Computed values

Compound	Space group	System	Theory	DOS near E_F (about ±0.2 eV) [states/eV per atom]	Elastic strain energy [meV per atom]	Average of the two in-plane principal stresses (tension taken as positive) [GPa]
Cr2Mn3Al	P4/mmm, tetragonal	+3% biaxial (001) strain at constant perpendicular cell length	revTPSS	0.643	34.99	16.50